We ran r²SCAN on NbMnIrAl (F-43m) and found that its bulk modulus K is 242 GPa.
When LaMnPt2 (R-3m) is calculated with r²SCAN, the bulk modulus K is 104 GPa.
We ran r²SCAN on ZnMo6Si (Pm-3, no. 200) and found that its bulk modulus K is 252 GPa.
We ran r²SCAN on Mo8VTa3 (Immm, no. 71) and found that its bulk modulus K is 251 GPa.
When AgCrY2C (P4/mmm, no. 123) is calculated with r²SCAN, the bulk modulus K is 95 GPa.
We ran HSE on AgMn2Hf3 (P4/mmm, no. 123) and found that its bulk modulus K is 138 GPa.
We ran r²SCAN on YBiB2O6 (R-3, no. 148) and found that its bulk modulus K is 139 GPa.
We ran GGA-PBEsol on NiAs-type NiBi (P63/mmc) and found that its bulk modulus K is 107 GPa.
When Y5SbTe4 (I4/m, no. 87) is calculated with r2SCAN+rVV10, the bulk modulus K is 68 GPa.
When Au3Ge2Si3P6 (I-43m, no. 217) is calculated with r²SCAN, the bulk modulus K is 92 GPa.
When Ni12TaGe3 (P4/mmm, no. 123) is calculated with r²SCAN, the bulk modulus K is 220 GPa.
When LiIn5 (P4/mmm) is calculated with GGA-PBEsol, the bulk modulus K is 40 GPa.
When Mn3B2 (P4/mbm, no. 127) is calculated with PET-OMat-S (machine-learned potential), the bulk modulus K is 227 GPa.
We ran r²SCAN on ZnY5S4 (I4/m, no. 87) and found that its bulk modulus K is 84 GPa.
When ZnCu2GeSeS3 (Cm, no. 8) is calculated with r2SCAN+rVV10, the bulk modulus K is 83 GPa.
We ran r2SCAN+rVV10 on BeCdTe2 (Pmc21, no. 26) and found that its bulk modulus K is 50 GPa.
We ran r²SCAN on NbLi4O4 (I4/m, no. 87) and found that its bulk modulus K is 80 GPa.
When InNiIrSc (F-43m, no. 216) is calculated with optPBE-vdW, the bulk modulus K is 142 GPa.
When Mg2CaNAs (P4/mmm, no. 123) is calculated with PET-OMat-S+D3(BJ) (machine-learned potential), the bulk modulus K is 80 GPa.
We ran GGA-PBEsol on Cu2RuZr (P4/mmm, no. 123) and found that its bulk modulus K is 181 GPa.
We ran r2SCAN+rVV10 on La2SbN (Pnma) and found that its bulk modulus K is 44 GPa.
When IrCo3 (Pm-3m, no. 221) is calculated with r²SCAN, the bulk modulus K is 226 GPa.
We ran r²SCAN on Ni2Ti4O (Fd-3m, no. 227) and found that its bulk modulus K is 170 GPa.
We ran r2SCAN+U on ordered CrSn0.5Ge0.5O4 (C2/m, no. 12) and found that its bulk modulus K is 221 GPa.